Computed values

r²SCAN+rVV10 gives In6Se94 glass (remark: a learned potential made the glass) a density of 4.408 g/cc, a Young's modulus (Y) of 13.709 GPa, a CN_avg of 2.203, an average bond distance of 2.429 Å and a per-atom formation energy of 0.006 eV atom⁻¹.

HSE06 predicts that Mo2Ru3Ni (P-6m2) has a calculated band gap Eg of 0.0 eV.

r2SCAN predicts that Sc3ZrO (P63/mmc) has a density of 4.12 g/cc, a cohesive energy (E_coh) of 5.35 eV atom⁻¹ and a DOS(EF) of 0.801 per eV per atom.

r2SCAN gives Ba2Bi3 (Immm) (without spin polarization) a ΔHf of -0.9 eV atom⁻¹.